{"formula": "Sr2Pd3AsP2", "sg": "Immm, orthorhombic", "xc": "r2SCAN", "density of states at the Fermi energy [per eV per atom]": 0.30}
{"formula": "intermetallic Zr3PdCu2", "sg": "P4/mmm, tetragonal", "xc": "r2SCAN", "density of states at the Fermi energy [per eV per atom]": 0.74}